Calculated properties

CaLaS2 (space group P4/mmm, no. 123)
functional: DFT (PBEsol)
⟨ρλ⟩ (orientational average): 18.98 10⁻¹⁶ Ω m²
ρλ perpendicular to the c-axis: 18.20 10⁻¹⁶ Ω m²
c-axis resistivity–mean free path product: 20.77 10⁻¹⁶ Ω m²
Hill-averaged Poisson ratio: 0.257
polycrystalline P-wave velocity: 5.616 km s⁻¹
vt (polycrystal): 3.211 km s⁻¹